Calculated properties

compound; space group; functional; result
ReSnS2Te2; Imm2, no. 44; SevenNet-l3i5 (machine-learned potential); unit cell volume (24 atoms) 684.8 Å³
SiSn; P63mc; GFN1-xTB (tight binding); "unit cell volume 109.9 Å³; number of formula units Z 2"
FeCo3Ni12; Amm2; SevenNet-0 (machine-learned potential); unit cell volume (32 atoms) 349.3 Å³
Ta2Nb2MoWP6; Amm2; DFT (PBEsol); "unit cell volume 361.4 Å³; number of atoms in the cell 24"
Co3CrO4(OH)4; P2_12_12_1, no. 19; DFT (r2SCAN); "unit cell volume (64 atoms) 447.4 Å³; volume per atom 6.990 Å³"
Sr3Au2Sn2Pb2; Cm, no. 8; MACE-MPA-0 (machine-learned potential); "unit cell volume (18 atoms) 546.5 Å³; volume per atom 30.36 Å³"
Th2Se5; Pbcn, no. 60; r2SCANh; unit cell volume (28 atoms) 689.6 Å³
WCo2; P-3m1, no. 164; EAM (force field); "unit cell volume 40.36 Å³; number of formula units Z 1; volume per atom 13.45 Å³"
ScAl3N4; Amm2, no. 38; PET-OMat-S+D3(BJ) (machine-learned potential); "unit cell volume 188.5 Å³; number of formula units Z 2"
AlOI (aluminum oxyiodide); Pmmn, no. 59; PBE+D3(BJ); "unit cell volume 114.3 Å³; number of formula units Z 2"
La2O2Te (lanthanum oxytelluride); P-3m1, no. 164; DFT (r2SCAN); "unit cell volume 113.3 Å³; number of formula units Z 1; volume per atom 22.66 Å³"
Ti6As2O; C2/m, no. 12; MACE-MPA-0 (machine-learned potential); "unit cell volume (Z = 2) 260.6 Å³; volume per atom 14.48 Å³"
CSi3O8; P3m1, no. 156; DFT (PBEsol); unit cell volume (Z = 1) 182.5 Å³
La4SeS3F4; Fmm2, no. 42; DFT (r2SCAN); unit cell volume (Z = 4) 974.4 Å³
Zr2SnN; P6_3/mmc, no. 194; DFT (PBEsol); "unit cell volume (8 atoms) 135.0 Å³; volume per atom 16.87 Å³"
SnGeS2; R-3m, no. 166; DFT (PBE); "unit cell volume (hexagonal axes) 268.4 Å³; number of formula units Z 3"
Sr2NiF6; Cmce, no. 64; DFT (PBEsol); unit cell volume (36 atoms) 528.1 Å³
TaW2; I4/mmm, no. 139; MACE-MPA-0 (machine-learned potential); "unit cell volume 100.2 Å³; number of atoms in the cell 6"
Ni3Ag6In2; C2/m, no. 12; r2SCAN+rVV10; "unit cell volume 344.2 Å³; number of formula units Z 2; volume per atom 15.64 Å³"
NbN; I41md; PET-MAD-S 1.6 (machine-learned potential); unit cell volume (8 atoms) 87.31 Å³
Y2Ni4AlSi3; P-4m2; DFT (r2SCAN); "unit cell volume 149.6 Å³; number of atoms in the cell 10; volume per atom 14.96 Å³"
CaAuZn2Ge; I4mm; DFT (r2SCAN); "unit cell volume (10 atoms) 192.7 Å³; volume per atom 19.27 Å³"
Sr2GeO4; I4/mmm; DFT (r2SCAN); "unit cell volume 182.5 Å³; number of atoms in the cell 14"
Al2TiO5 (aluminum titanate); C2/c, no. 15; DFT (r2SCAN); "unit cell volume 299.8 Å³; number of formula units Z 4; volume per atom 9.370 Å³"
SnTe2 (tin ditelluride); P6_3mc, no. 186; PBE+D3(BJ); unit cell volume (Z = 2) 182.7 Å³
LuNi2B2C (lutetium nickel borocarbide); I4/mmm, no. 139; DFT (PBEsol); "unit cell volume 123.3 Å³; number of formula units Z 2"
Nb2Al; I4/mmm; PBEsol+SOC; unit cell volume (Z = 2) 102.3 Å³
HgZn3S3Te; Cm, no. 8; DFT (PBEsol); "unit cell volume 361.3 Å³; number of atoms in the cell 16"
Rb2MnI5Br; I4mm, no. 107; DFT-LDA; unit cell volume (18 atoms) 624.3 Å³
RbCr5Te8; C2/m, no. 12; r2SCAN+rVV10; "unit cell volume 760.2 Å³; number of atoms in the cell 28"
RbYIn2F6; R3, no. 146; SevenNet-0 (machine-learned potential); "unit cell volume (hexagonal axes, Z = 3) 710.8 Å³; volume per atom 23.69 Å³"
TiGeO4; P2_1/c, no. 14; SCAN; "unit cell volume 119.2 Å³; number of formula units Z 2"